Calculated properties

crystal  symmetry  system  functional  cell volume per atom [Å^3/atom]
tetragonal BaAu₂GaGe  I4̄m2, no. 119  ε_biax = -0.75% in the (110) plane  rev-vdW-DF2  23.5
orthorhombic AlB₂P₂As  Imm2, no. 44  2.5 GPa  DFT-PBEsol  14.6